Simulation summary

According to r2SCAN+rVV10, NiAl (110) bonded to Ta-terminated Ta$_2$N (10$\bar{1}$1) has a work of separation of 4.04 J/m², a work of adhesion (at most twice the metal's surface energy) of 4.00 J/m², a contact angle of 0 degrees and a spacing of 1.70 Å.
According to r2SCAN+rVV10, Mo(110) on VC(001) (rock salt structure) has a work of separation of 4.23 J/m², a work of adhesion (at most twice the metal's surface energy) of 4.23 J/m², a contact angle of 75.3 degrees and a spacing of 1.46 Å.